Calculated properties

Q: What does DFT-r2SCAN give for Al1 As10 Ga1 In8 [Cm] (-1% [010] uniaxial strain)?
A: The volume is 27 Å³ per atom.

Task: estimate the HSE06+D3 result for GaSbS3 [Cmc21].
Answer: volume 21 Å³ per atom

Q: What does r²SCAN+U give for As1 C1 Co1 Na2 O7 [P21/m]?
A: The volume is 12 Å³ per atom.

Q: What does DFT-r2SCAN give for Al2 Co1 Ir2 Ni1 Ti2 [P-4m2]?
A: The volume is 13 Å³ per atom.